Simulation summary

Compound & Symmetry & Method & Result \\
\hline
Y4Co19Ir & Immm & r²SCAN & density ρ 8.21 g/cc; energy relative to competing phases 43 meV atom⁻¹; cohesive energy per atom 4.84 eV atom⁻¹; N(E_F) 0.86 per eV per atom \\
FeMnNiO4 & Imma, no. 74 & r2SCAN+U & density ρ 5.32 g/cc \\